When Ca3In11 in Immm is calculated with DFT (r2SCAN), the wavelength at the reflectance minimum is 740 nm and the reflectance at the local minimum of the reflection spectrum is 67 %.
When ScCoRhIn in F-43m is calculated with DFT (r2SCAN), the mean-field transition temperature TMF is 137 K, the Curie–Weiss temperature is -269 K and the width of the magnon spectrum is 141 meV.
When Ra2Cu2PuS5 in C2/m is calculated with r2SCAN+rVV10, the number of electrons in occupied 3d states per Cu atom is 9.7, the centroid of the occupied Cu 3d PDOS (E_VBM = 0) is -2.16 eV, the number of electrons in occupied 6d states per Pu atom is 2.5, the number of electrons in occupied 5f states per Pu atom is 5.1, the centroid of the occupied Pu 5f PDOS (E_VBM = 0) is -1.64 eV and the number of electrons in occupied 3p states per S atom is 5.0.
When AgAu3Sn in Cmcm is calculated with DFT (r2SCAN), the interband ε2 at 3 eV is 9.2 and the interband ε2 at 5 eV is 5.0.
When interstitial Al in InAl3N4 in Cm (in equilibrium with the phases into which the crystal would decompose) is calculated with r2SCAN with HSE06 band edges (remark: further charges may be stable), the formation energy in the +3 charge state with the Fermi level at the valence band maximum is 0.39 eV.
We ran DFT (r2SCAN) on Hf2NiSi2 in P4/mbm and found that its number of electrons in occupied 5d states per Hf atom is 3.3, its normalized first moment of the occupied Hf 5d projected density of states about EF is -3.02 eV, its number of electrons in occupied 3d states per Ni atom is 8.8, its normalized first moment of the occupied Ni 3d projected density of states about EF is -2.45 eV, its number of electrons in occupied 3p states per Si atom is 3.0 and its normalized first moment of the occupied Si 3p projected density of states about EF is -4.18 eV.
When Ca3AsCl3 in Pm-3m is calculated with r2SCAN+rVV10, the splitting of the top two valence bands is 0.00 eV.
When Pd3Ge2 in Cmcm is calculated with DFT (r2SCAN), the V/N is 16 Å³ per atom.
When RuAlO3 in R-3 is calculated with DFT (r2SCAN), the ρ is 6.087 g/cm3, the mean nearest-neighbor separation is 1.891 Å, the length of lattice vector a is 4.859 Å, the unit cell dimension c is 14.09 Å and the average nearest-neighbor distance at the 6-coordinate Ru site is 2.072 Å.
When Sr2RhTaO6 in Fm-3m is calculated with DFT (r2SCAN), the nearest-neighbour bond length d(Ta–O) is 1.96 Å, the nearest-neighbour bond length d(Rh–O) is 2.01 Å and the nearest-neighbour bond length d(Sr–O) is 2.81 Å.
When Ca2CrO4 in I4/mmm (+3% shear deformation between [110] and [001]) is calculated with SevenNet-l3i5 (machine-learned potential), the strain energy is 2.074 meV/atom and the σ_shear is 1.827 GPa.
When amorphous Ge5Sb8Te37S50 (at.%) is calculated with r2SCAN+rVV10 (remark: a learned potential made the glass; its conductivities tend to be high), the 300 K min. thermal conductivity (Cahill-Pohl) is 0.27 W m-1 K-1, the Cahill–Pohl κ_min(T → ∞) is 0.28 W m-1 K-1, the speed of sound (longitudinal) is 2.34 km s⁻¹ and the transverse acoustic velocity is 1.26 km s⁻¹.